DFT results

r²SCAN predicts that LaSc5 in Cm has a convex hull distance ΔE_hull of 65 meV atom⁻¹, a cohesive energy of 3.95 eV per atom, a total density of states (TDOS) at EF of 1.06 per eV per atom, an unrenormalised electronic heat capacity coefficient of 14.94 mJ/(mol K²) and a crystal density of 3.74 g/cm3. r²SCAN gives CuSn co-doped with Pt (2 of 10 Cu sites) and Zn (2 of 10 Sn sites) (remark: it fails the test of stability) a volume change on formation from the elements of -1.71 %, a formation energy (E_form) of -0.138 eV/atom and a signed distance to the convex hull of competing phases (negative if stable) of 0.061 eV/atom. r²SCAN gives Ce3Ni2B2N3 in I4/mmm a convex hull distance ΔE_hull of 0.0 meV atom⁻¹, a cohesive energy of 6.03 eV per atom, a total density of states (TDOS) at EF of 0.61 per eV per atom, an unrenormalised electronic heat capacity coefficient of 14.3 mJ/(mol K²) and a crystal density of 7.71 g/cm3. r²SCAN gives tetragonal ZrTi4Ru5 in No. 123 a convex hull distance ΔE_hull of 27 meV atom⁻¹, a cohesive energy of 6.38 eV per atom, a total density of states (TDOS) at EF of 0.25 per eV per atom, an unrenormalised electronic heat capacity coefficient of 5.9 mJ/(mol K²) and a crystal density of 8.73 g/cm3. PBEsol+DMFT predicts that BaRh3Zn2 in P6/mmm (-3.6% biaxial strain in the (0001) plane, other dimensions held) has an electronic specific heat coefficient Cel/T of 11.928 mJ/(mol K²). r²SCAN predicts that tetragonal Y5Cu3 in No. 123 has a convex hull distance ΔE_hull of 39 meV atom⁻¹, a cohesive energy of 4.18 eV per atom, a total density of states (TDOS) at EF of 0.90 per eV per atom, an unrenormalised electronic heat capacity coefficient of 17.04 mJ/(mol K²) and a crystal density of 5.45 g/cm3. r²SCAN predicts that BaMg4Ag4 in I4/m has a convex hull distance ΔE_hull of 80 meV atom⁻¹, a cohesive energy of 2.40 eV per atom, a total density of states (TDOS) at EF of 0.43 per eV per atom, an unrenormalised electronic heat capacity coefficient of 9.27 mJ/(mol K²) and a crystal density of 4.91 g/cm3. r2SCAN+rVV10 predicts that monoclinic Rb2Au2NpTe4 in No. 12 has a cohesive energy of 3.55 eV per atom, a total density of states (TDOS) at EF of 0.31 per eV per atom, an unrenormalised electronic heat capacity coefficient of 6.48 mJ/(mol K²), a crystal density of 7.16 g/cm3 and an energy of formation including the spin-orbit interaction of -0.856 eV per atom. r²SCAN predicts that hexagonal Rh2SnBi in No. 187 has a convex hull distance ΔE_hull of 17 meV atom⁻¹, a cohesive energy of 4.44 eV per atom, a total density of states (TDOS) at EF of 0.45 per eV per atom, an unrenormalised electronic heat capacity coefficient of 4.24 mJ/(mol K²), a crystal density of 11.07 g/cm3 and an energy of formation including the spin-orbit interaction of -0.292 eV per atom. r²SCAN predicts that ZrSnO4 in C2/c has an isochoric heat capacity CV at T = 50 K of 12.6 J/(mol K), an isochoric heat capacity CV at T = 100 K of 42.0 J/(mol K), an isochoric heat capacity CV at T = 200 K of 87.6 J/(mol K), an isochoric heat capacity CV at T = 298 K of 112.2 J/(mol K), an isochoric heat capacity CV at T = 600 K of 138.0 J/(mol K) and an isochoric heat capacity CV at T = 1000 K of 145.2 J/(mol K). r²SCAN gives Sr3Pd2Ga3 in Cmcm a convex hull distance ΔE_hull of 40 meV atom⁻¹, a cohesive energy of 3.39 eV per atom, a total density of states (TDOS) at EF of 0.47 per eV per atom, an unrenormalised electronic heat capacity coefficient of 8.80 mJ/(mol K²) and a crystal density of 5.67 g/cm3. PBEsol+DMFT gives the (1 0 1) surface plane of tetragonal Y2ScRh3 in No. 123 (9.4 Å film) an electronic specific heat coefficient Cel/T of 9.126 mJ/(mol K²). r²SCAN gives monoclinic Pd2AgSb2 in No. 12 a convex hull distance ΔE_hull of 96 meV atom⁻¹, a cohesive energy of 3.48 eV per atom, a total density of states (TDOS) at EF of 0.34 per eV per atom, an unrenormalised electronic heat capacity coefficient of 3.95 mJ/(mol K²), a crystal density of 9.19 g/cm3 and an energy of formation including the spin-orbit interaction of -0.241 eV per atom. r2SCAN+rVV10 gives monoclinic EuPSe3 in No. 14 a vibrational entropy S_vib at T = 50 K of 31.0 J/(mol K), a vibrational entropy S_vib at T = 100 K of 78.0 J/(mol K), a vibrational entropy S_vib at T = 200 K of 144.0 J/(mol K), a vibrational entropy S_vib at T = 298 K of 188.5 J/(mol K), a vibrational entropy S_vib at T = 600 K of 271.5 J/(mol K) and a vibrational entropy S_vib at T = 1000 K of 334.5 J/(mol K). Experiment gives BaSiO3 (P212121) a standard entropy of 110 J/(mol K) (orthorhombic). r2SCAN, harmonic predicts that BaSiO3 in P212121 has an upper-to-lower edge frequency ratio of the lowest phonon band gap (r2SCAN, 1 if no gap) of 1.06, a r2SCAN ZPE of 77.1 meV atom⁻¹ and a r2SCAN vibrational entropy at 298 K of 110.5 J/(mol K). r²SCAN predicts that orthorhombic SrCrN3 in No. 63 has a convex hull distance ΔE_hull of 123 meV atom⁻¹, a cohesive energy of 4.64 eV per atom, a total density of states (TDOS) at EF of 0.08 per eV per atom, an unrenormalised electronic heat capacity coefficient of 0.95 mJ/(mol K²) and a crystal density of 4.33 g/cm3.